DFT results

We ran r2SCAN+rVV10 on non-crystalline Ge17Si41Te42 (remark: a learned potential made the glass) and found that its mass density (ρ) is 4.40 g/cm^3.
When Mn3Al9Ge [P63/mmc] is calculated with r²SCAN, the calculated density is 4.18 g/cm^3.